We ran MS-PBEl on CaMgLa4Se6 (P2/m) and found that its cell volume V (12 atoms) is 325.2 Å³.

When Ta2CoRu5 (I4/mmm) is calculated with HSE06, the cell volume V is 222.6 Å³ and the number of formula units Z is 2.

When monoclinic Al<sub>2</sub>TaNbO<sub>8</sub> (aluminum tantalum niobium oxide) (P2, #3) is calculated with r2SCAN, the cell volume V is 120.5 Å³ and the number of formula units Z is 1.

When tetragonal AgCu<sub>3</sub> intermetallic (P4/mmm, #123) is calculated with PET-OMAD-S (machine-learned potential), the cell volume V is 101.6 Å³, the number of atoms in the cell is 8 and the volume per atom is 12.70 Å³.